{"compound": "BaZnSbTe4", "space_group": "Cmce", "method": "r2SCAN meta-GGA", "total spin moment [μB per formula unit]": 0.00}
{"compound": "CsGdHgSe3", "space_group": "Cmcm, no. 63", "method": "RPBE", "remark": "in its own antiferromagnetic order", "total spin moment [μB per formula unit]": 0.00}
{"compound": "Rb4In2S5", "space_group": "P-1, no. 2", "method": "r2SCAN meta-GGA", "total spin moment [μB per formula unit]": 0.00}
{"compound": "LiMg", "space_group": "Imma, no. 74", "method": "r2SCAN+rVV10", "total spin moment [μB per formula unit]": 0.00}
{"compound": "BiMn6CoO12", "space_group": "P1", "method": "PBE+U", "remark": "another spin order may be lower", "total spin moment [μB per formula unit]": 26.0}
{"compound": "double perovskite barium manganese tungstate", "method": "r2SCAN+U", "total spin moment [μB per formula unit]": 0.00}
{"compound": "BaFe2Ge2O8", "space_group": "P-3c1, no. 165", "method": "r2SCAN meta-GGA", "total spin moment [μB per formula unit]": 0.00}
{"compound": "CoCu2Sn", "space_group": "P4mm, no. 99", "method": "r2SCAN meta-GGA", "remark": "another spin order may be lower", "total spin moment [μB per formula unit]": 1.03}
{"compound": "ScMo2O6", "space_group": "P21, no. 4", "method": "r2SCAN+U", "total spin moment [μB per formula unit]": 0.00}
{"compound": "Ta9Nb4O10", "space_group": "P4/mmm, no. 123", "method": "r2SCAN meta-GGA", "total spin moment [μB per formula unit]": 0.00}
{"compound": "YCBr", "space_group": "C2/m, no. 12", "method": "DFT (PBEsol)", "total spin moment [μB per formula unit]": 0.00}
{"compound": "BiSn2Se2I3", "space_group": "P3m1", "method": "r2SCAN+rVV10", "total spin moment [μB per formula unit]": 0.00}